Calculated properties

crystal & space group & theory & remark & result \\
\hline
Cs2Pt4Ge3Si & Amm2 & r2SCAN meta-GGA & - & unit cell volume 522.6 Å³; number of formula units Z 2 \\
Cd4SnSiO8 & P2/m & SevenNet-l3i5 (machine-learned potential) & - & cell volume 172.6 Å³; number of formula units Z 1; volume per atom 12.33 Å³ \\
copper cobalt rhodium oxide Cu3Co2RhO6 & C2/m, monoclinic & r2SCAN+U & - & volume of the conventional unit cell 251.3 Å³; number of atoms in the cell 24 \\
CdZnAlIn3O8 & R3m, rhombohedral & optPBE-vdW & - & unit cell volume (hexagonal axes, 42 atoms) 547.5 Å³ \\
As8SeS5 & C2/m, monoclinic & rev-vdW-DF2 & doubtful: it relaxed to a cell whose proportions differ from the given one's by over 8% & unit-cell volume 592.7 Å³; number of formula units Z 2 \\
scandium copper oxide Sc3CuO & Pm-3m, cubic & r2SCAN meta-GGA & - & conventional cell volume (Z = 1) 80.75 Å³; volume per atom 16.15 Å³ \\
barium zirconium hafnium oxide Ba2ZrHfO6 & Fm-3m, cubic & DFT (PBEsol) & - & unit-cell volume 581.4 Å³; number of formula units Z 4 \\
Ba3Zr2TiO9 & P-3m1 & rSCAN & - & cell volume (Z = 1) 211.0 Å³; volume per atom 14.07 Å³ \\
HfTiS4 & P2/m & PBE+D3(BJ) & - & cell volume 118.8 Å³; number of formula units Z 1; volume per atom 19.81 Å³ \\
Li2H2SeS & Pma2, orthorhombic & r2SCAN+rVV10 & - & volume of the conventional unit cell (12 atoms) 199.4 Å³ \\
sodium cobalt nitride NaCo2N2 & P-3m1, trigonal & r2SCAN meta-GGA & - & cell volume V 54.40 Å³; number of formula units Z 1 \\
sodium lanthanum protactinium telluride Na3LaPa2Te6 & C2/m, monoclinic & r2SCAN+rVV10 & - & conventional cell volume 779.5 Å³; number of formula units Z 2 \\
potassium calcium aluminum fluoride KCaAl2F9 & C222_1, orthorhombic & r2SCAN meta-GGA & - & unit cell volume (Z = 12) 1975 Å³; volume per atom 12.66 Å³ \\
Y2C3N6 & C2/m & PET-MAD-S 1.6 (machine-learned potential) & - & volume of the conventional unit cell (Z = 2) 281.4 Å³; volume per atom 12.79 Å³ \\
GeCl3 & R-3, rhombohedral & MACE-MPA-0+D3(BJ) (machine-learned potential) & - & cell volume (hexagonal axes) 826.7 Å³; number of atoms in the cell 24 \\
Cd4S3Te & Amm2, orthorhombic & DFT (PBE) & - & unit cell volume 455.3 Å³; number of formula units Z 2 \\
WGa9 & Cm & r2SCAN meta-GGA & - & volume of the unit cell 3118 Å³; number of formula units Z 16 \\
TiNbO4 & Cmmm & MACE-MPA-0 (machine-learned potential) & - & unit-cell volume (12 atoms) 138.3 Å³ \\
hafnium oxide Hf2O & P4_2/mnm, tetragonal & rMS-RPBEl & - & conventional cell volume (Z = 2) 92.21 Å³; volume per atom 15.37 Å³ \\
calcium ruthenium nitride Ca2RuN2 & I4/mmm, tetragonal & MS-B86bl & - & unit cell volume 165.7 Å³; number of formula units Z 2; volume per atom 16.57 Å³ \\
C4H12AgN2O6 & C2/c, monoclinic & HSE06+D3(BJ) & - & cell volume V (Z = 4) 854.4 Å³ \\
scandium zirconium nitride ScZr2N3 & P-3m1, trigonal & r2SCAN meta-GGA & - & volume of the conventional unit cell 70.96 Å³; number of formula units Z 1; volume per atom 11.83 Å³ \\
Cd2HgSe3 & P-4m2 & Stillinger-Weber (force field) & - & conventional cell volume 334.0 Å³; number of atoms in the cell 12 \\
lutetium bismuth hafnium sulfide Lu2Bi2Hf3S12 & C2/m, monoclinic & r2SCAN+rVV10 & - & volume of the conventional unit cell 949.6 Å³; number of formula units Z 2; volume per atom 24.99 Å³ \\
intermetallic Zr5Nb3Cd2Al4 & Pmm2, orthorhombic & r2SCAN meta-GGA & - & volume of the unit cell 267.5 Å³; number of atoms in the cell 14 \\
lutetium aluminum oxide Lu3AlO6 & Ia-3, cubic & r2SCAN meta-GGA & - & unit cell volume 1001 Å³; number of atoms in the cell 80 \\
lithium palladium plutonium oxide Li4PdPuO6 & C2, monoclinic & r2SCAN meta-GGA & - & cell volume V 243.1 Å³; number of formula units Z 2 \\
gold chromium sulfide AuCrS2 & R-3m, rhombohedral & DFT (PBEsol) & - & conventional cell volume (hexagonal axes) 219.4 Å³; number of formula units Z 3 \\
cesium rubidium bismuth fluoride Cs2RbBiF6 & Fm-3m, cubic & PBE0 & - & unit cell volume (Z = 4) 968.8 Å³ \\
lutetium gallium aluminum oxide Lu2GaAlO6 & R3, rhombohedral & SevenNet-0+D3(BJ) (machine-learned potential) & - & conventional cell volume (hexagonal axes) 338.3 Å³; number of formula units Z 3 \\
LiNbO3-type ZnSnO3 & R3c & HSE06 hybrid DFT & - & unit cell volume (hexagonal axes, Z = 6) 336.7 Å³ \\
CuIO3 & P6_3, hexagonal & DFT (PBE) & - & unit cell volume (Z = 2) 152.6 Å³ \\